TlNi5 [Cmmm] | DFT-HSE06 (remark: doubtful: the cell isn't fully relaxed) | density of states within about 0.2 eV of the Fermi level 0.311 states/eV per atom | spin polarisation near the Fermi level -19.40 % | largest spin moment on one atom 0.861 μB
OsSb2O6 [C2/c], (110) surface | DFT-r2SCAN (remark: may be polar) | surface energy 0.87 J/m²
Zr2Pd2CuAgIn2 [P-4m2] | DFT-r2SCAN | resistivity times mean free path along worst axis 20.9 ×10⁻¹⁶ Ω m²
amorphous Ga5As30Sb15Se50 (at.%) | r2SCAN+rVV10 (remark: a learned potential made the glass) | density 4.818 g/cm³ | Young's modulus 19.911 GPa | mean coordination 2.630 | mean bond length 2.511 Å | formation energy -0.133 eV/atom
Au7ZnAl2 [I4/mmm] | DFT-r2SCAN | colour CIELAB (L*) 92 | colour CIELAB (a*) 0.00 | colour CIELAB (b*) 8 | colour CIELAB (C*) 8
Sc2Cu2Ba4O9 [Fmmm] | r2SCAN+U | energy above hull 6 meV/atom | density 5.54 g/cm³
NpMg3Li2S6 [C2/m] | DFT-r2SCAN | mean Bader basin volume (Li) 3.8 Å³ | mean Bader basin volume (Mg) 5.7 Å³ | mean Bader basin volume (Np) 18.4 Å³ | mean Bader basin volume (S) 30.0 Å³
Pd5B [Cm] | DFT-r2SCAN | mean Bader charge (Pd) -0.07 e | mean Bader charge (B) 0.37 e
CaCu2 [C2/m] | DFT-r2SCAN | plasma frequency 5.15 eV | rms Fermi velocity 6.56 ×10⁵ m/s | resistivity times mean free path 12.8 ×10⁻¹⁶ Ω m² | lowest plasma frequency 3.87 eV | highest plasma frequency 5.71 eV | resistivity times mean free path along best axis 10.3 ×10⁻¹⁶ Ω m²
InB4O7 [Pmn2_1], T/K = 300 | DFT-r2SCAN | median speed (heat carriers along the worst direction) 2.0 km/s | median lifetime (heat carriers along the worst direction) 2.4 ps
Al5Cu2Ca [Immm] | DFT-r2SCAN | root-mean-square Fermi velocity 8.29 10⁵ m/s | plasma frequency along a 6.18 eV | plasma frequency along b 4.75 eV | plasma frequency along c 4.59 eV
La2Zn2N3 [C2/m] | DFT-r2SCAN | quadrupole coupling size (Zn) 13.6 MHz | highest NQR line (Zn) 4.08 MHz
SnK2HBr5 [Cmc2_1] | r2SCAN+rVV10 | electrons per atom (filled shells, K 3p) 6.0 | band centre from the valence band top (filled shells, K 3p) -13.03 eV | electrons per atom (filled shells, Sn 5s) 2.0 | band centre from the valence band top (filled shells, Sn 5s) -4.96 eV | electrons per atom (filled shells, Sn 5p) 1.4 | electrons per atom (filled shells, H 1s) 0.5
Al5Cu3NiIr [P4mm] | DFT-PBEsol | theoretical band gap 0.00 eV
Nb2InBaN5 [P2_12_12_1] | DFT-r2SCAN | theoretical least direct gap 2.26 eV
Bi5GaPd4 [C2/m] | DFT-r2SCAN | nearest neighbours (Pd–Ga) 2.59 Å | nearest neighbours (Pd–Bi) 2.80 Å
HfZr3 [Pmm2], neutral C interstitial, 32-atom cell | DFT-PBEsol | density of states within about 0.4 eV of the Fermi level 1.010 states/eV per atom
AgFr5O2Se [P4/mmm] | r2SCAN+rVV10 shifted to the HSE06 gap | theoretical onset above band gap 1.02 eV | onset of direct absorption at 10 per μm 3.21 eV | direct absorption at 589 nm 0.013 per μm | efficiency of an ideal solar cell 0.5 μm thick by direct absorption 5.1 %
MoNa2F8 [P1] | DFT-HSE06 | theoretical band gap 4.43 eV
MoZrBa2O6 [I4/mmm] | r2SCAN+U | electron effective mass 0.64 electron masses
LaWN3 (lanthanum tungsten nitride) [P2_1/m] | DFT-r2SCAN | lowest optical phonon at the zone centre (negative if imaginary) 52.07 cm⁻¹
Tl2Li2GeTe4 [Ibam] | r2SCAN+rVV10 | volume 30.9 Å³ per atom
Rh2Mg3Sr4 [C2/m] | DFT-r2SCAN | elastic constant (C44) 17.9 GPa | elastic constant (C55) 11.6 GPa | elastic constant (C66) 21.8 GPa | elastic constant (C15) -1.6 GPa | elastic constant (C25) -3.6 GPa | elastic constant (C35) 2.7 GPa
BiInBa2O6 [Fm-3m] | DFT-r2SCAN | volume 15.2 Å³ per atom
Bi2OSe2 [Cmc2_1] | r2SCAN and r2SCAN+rVV10 (remark: signs depend on the cell's orientation) | ions' part of the Pockels coefficient (r33) -7.03 pm/V | ions' part of the Pockels coefficient (r51) 6.83 pm/V | ions' part of the Pockels coefficient (r23) 3.52 pm/V | ions' part of the Pockels coefficient (r42) 3.41 pm/V | ions' part of the Pockels coefficient (r13) -0.97 pm/V
Ga4AgCu3Y2 [P-4m2] | DFT-r2SCAN | reflectance (450 nm) 49 % | reflectance (550 nm) 51 % | reflectance (633 nm) 68 % | reflectance (650 nm) 69 %
Nb4CuAg [P4mm] | DFT-HSE06 | volume 16.9 Å³ per atom
Ti2YNa3Te6 [C2/m] | DFT-HSE06 | theoretical band gap 0.82 eV
Fe2KRbP2 [P4mm] | r2SCAN+rVV10 | theoretical band gap 0.00 eV
SnTi2CaO6 [Amm2] | Boltzmann equation in r2SCAN | share of the lattice thermal conductivity that is tunnelling between modes at 300 K by the Boltzmann equation in r2SCAN 9.19 % | ratio of the lattice thermal conductivity in r2SCAN at 300 K in the best direction to that in the worst 2.02 | lattice thermal conductivity in r2SCAN at 300 K in the worst direction 3.36 W/(m K) | mean width of the phonons, as a share of their frequency, in r2SCAN at 300 K 2.5 % | mean lattice thermal conductivity at 300 K by the Boltzmann equation in r2SCAN 5.20 W/(m K)
CuIr4SrBaSb3 [I2_12_12_1] | PET-OMat-S (machine-learned potential) | transverse speed of sound in a polycrystal 1.864 km/s | elastic Debye temperature 222.9 K
Ti5Sn3/4H-SiC(000-1) interface | DFT-r2SCAN | interface energy 1.40 J/m²